First-principles data

HSE gives Zr(C2O4)(OH)2(11-1) surface in C2/c (H termination above O, from the bulk band edges) a surface IP of 8.30 eV.

HSE gives Cu2CdSiSe4(102) surface in I-42m (Se termination above Cu2CdSiSe2, from the bulk band edges) a surface IP of 5.84 eV.

r2SCAN+rVV10 predicts that Sb2S3(20-1) surface in C2/m (SbS termination above SbS and S, from the bulk band edges) has a surface IP of 5.08 eV.

r²SCAN gives RuMo2S4(010) surface in P-1 (S termination above MoS, from the bulk band edges) a surface IP of 5.24 eV.

HSE gives the (010) surface plane of forsterite (Mg2SiO4) in Pnma (a half layer of Mg termination above O, from the bulk band edges) a surface IP of 7.80 eV.

r²SCAN gives the (11-20) surface of LuTlS2 in R-3m (7.7 Å film) a surface IP of 5.08 eV.

HSE gives the (010) surface of UCdO4 in Cmmm (14.1 Å film) a surface IP of 7.78 eV.

r²SCAN gives half-Heusler ThPtSn(100) surface (Pt termination above ThSn, from the bulk band edges) a surface IP of 4.61 eV.

r²SCAN predicts that Sr4Ti5Si4O22(20-1) surface in C2/m (a half layer of Ti termination above 2 O, from the bulk band edges) has a surface IP of 7.06 eV.

HSE gives NaErSe2(0001) surface in R-3m (a half layer of Na termination above Se, from the bulk band edges) (remark: 4f levels left out) a surface IP of 3.52 eV.

HSE predicts that ordered CdTe0.875Se0.125(110) surface in F-43m (Cd4Te4 termination above Cd4Te3Se, from the bulk band edges) has a surface IP of 5.79 eV.

r²SCAN predicts that the (110) surface of AgCd4P11 in F-43m has a surface IP of 5.32 eV.

HSE gives the (001) surface of beta-Li3TaO4 in C2/c (ending in Li3TaO4 over Li3TaO4, from the bulk band edges) a surface IP of 7.76 eV.

HSE gives the (011) surface of C5H10N7NaO2 in P-1 (ending in H (out of NaC3H2N) over H (out of CH2), H (out of HN), CO (out of CNO), N, H, N (out of CNO), N (out of HN), CH (out of CH2), NaC3HN (out of NaC3H2N) and HN, from the bulk band edges) a surface IP of 7.62 eV.

HSE predicts that GdPtSb(100) surface in F-43m (GdSb termination above Pt, from the bulk band edges) has a surface IP of 3.34 eV.

HSE gives La2NBi(100) surface in P4/nmm (9.5 Å film) (remark: doubtful: this k-mesh is coarse for a metal) a surface IP of 3.13 eV.